Simulation summary

CuVCl4 (space group P2/m)
functional: r²SCAN+U+rVV10
energy above the ground-state hull: 3 meV per atom
density of states at the Fermi level: 0.57 per eV per atom
bare linear specific-heat coefficient γ_b: 8.04 mJ/(mol K²)
mass density: 3.38 g/cm3

monoclinic SiPN₃ (space group Cc, No. 9)
functional: r2SCAN meta-GGA
vibrational entropy at 50 K: 1.0 J/(mol K)
vibrational entropy at 100 K: 6.0 J/(mol K)
vibrational entropy at 200 K: 25.5 J/(mol K)
vibrational entropy at 298 K: 47.5 J/(mol K)
vibrational entropy at 600 K: 106.5 J/(mol K)
vibrational entropy at 1000 K: 162.0 J/(mol K)

tetragonal In₂Mg₆Ba (space group P4/mmm, No. 123)
functional: r2SCAN meta-GGA
energy above the ground-state hull: 11 meV per atom
atomisation energy per atom: 2.12 eV/atom
density of states at the Fermi level: 0.36 per eV per atom
bare linear specific-heat coefficient γ_b: 7.74 mJ/(mol K²)
mass density: 3.55 g/cm3

V3FeN (space group Cmcm)
functional: PBEsol+DMFT
linear specific heat coefficient γ: 16.155 mJ/(mol K²)

TiCrRu5Ir (space group Amm2), at 4 GPa
functional: PBEsol+DMFT
linear specific heat coefficient γ: 21.888 mJ/(mol K²)

cubic AlRhNiMn (space group F4̄3m, No. 216)
functional: r2SCAN meta-GGA
energy above the ground-state hull: 51 meV per atom
atomisation energy per atom: 4.91 eV/atom
density of states at the Fermi level: 0.25 per eV per atom
bare linear specific-heat coefficient γ_b: 2.36 mJ/(mol K²)
mass density: 7.83 g/cm3

Hf5Mn4Fe (space group P4/mmm)
functional: PBEsol+DMFT
linear specific heat coefficient γ: 39.65 mJ/(mol K²)

cubic Co₁₀FeB₃ (space group Fm3̄m, No. 225)
functional: r2SCAN meta-GGA
energy above the ground-state hull: 71 meV per atom
atomisation energy per atom: 5.12 eV/atom
density of states at the Fermi level: 0.95 per eV per atom
bare linear specific-heat coefficient γ_b: 31.2 mJ/(mol K²)
mass density: 8.13 g/cm3

tetragonal SrFe₂As₂ (Sr-122) (space group I4/mmm, No. 139)
functional: r2SCAN meta-GGA
Cv (T = 50 K): 40.5 J/(mol K)
Cv (T = 100 K): 82.0 J/(mol K)
Cv (T = 200 K): 110.5 J/(mol K)
Cv (T = 298 K): 118.0 J/(mol K)
Cv (T = 600 K): 123.0 J/(mol K)
Cv (T = 1000 K): 124.0 J/(mol K)

trigonal PtMnBaO₆ (space group P312, No. 149)
functional: r2SCAN meta-GGA
Cv (T = 50 K): 34.2 J/(mol K)
Cv (T = 100 K): 72.0 J/(mol K)
Cv (T = 200 K): 133.2 J/(mol K)
Cv (T = 298 K): 170.1 J/(mol K)
Cv (T = 600 K): 207.9 J/(mol K)
Cv (T = 1000 K): 217.8 J/(mol K)

hexagonal Mn₁₂U₂P₇ (space group P6̄, No. 174)
functional: r2SCAN meta-GGA
energy above the ground-state hull: 0.0 meV per atom
atomisation energy per atom: 4.17 eV/atom
density of states at the Fermi level: 0.70 per eV per atom
bare linear specific-heat coefficient γ_b: 34.4 mJ/(mol K²)
mass density: 7.63 g/cm3
ΔE_f with SOC: -0.683 eV/atom

monoclinic RhBr₃ (rhodium(III) bromide) (space group C2/m, No. 12)
functional: r²SCAN+rVV10
Cv (T = 50 K): 34.0 J/(mol K)
Cv (T = 100 K): 66.8 J/(mol K)
Cv (T = 200 K): 88.8 J/(mol K)
Cv (T = 298 K): 94.4 J/(mol K)
Cv (T = 600 K): 98.4 J/(mol K)
Cv (T = 1000 K): 99.2 J/(mol K)

tetragonal AgIrTi₂ (space group P4/mmm, No. 123)
functional: PBEsol+DMFT
linear specific heat coefficient γ: 13.360 mJ/(mol K²)

tetragonal ZnLa₆N₂ (space group I4/mmm, No. 139)
functional: r²SCAN+rVV10
energy above the ground-state hull: 87 meV per atom
atomisation energy per atom: 4.80 eV/atom
density of states at the Fermi level: 0.91 per eV per atom
bare linear specific-heat coefficient γ_b: 19.35 mJ/(mol K²)
mass density: 6.54 g/cm3

Y3IrCu2Al3 (space group P-62m)
functional: r2SCAN meta-GGA
energy above the ground-state hull: 38 meV per atom
atomisation energy per atom: 4.86 eV/atom
density of states at the Fermi level: 0.91 per eV per atom
bare linear specific-heat coefficient γ_b: 19.35 mJ/(mol K²)
mass density: 6.38 g/cm3
ΔE_f with SOC: -0.629 eV/atom

rhombohedral TbTlS₂ (space group R3̄m, No. 166)
functional: r²SCAN+rVV10
vibrational entropy at 50 K: 31.6 J/(mol K)
vibrational entropy at 100 K: 69.2 J/(mol K)
vibrational entropy at 200 K: 124.4 J/(mol K)
vibrational entropy at 298 K: 161.2 J/(mol K)
vibrational entropy at 600 K: 228.8 J/(mol K)
vibrational entropy at 1000 K: 279.6 J/(mol K)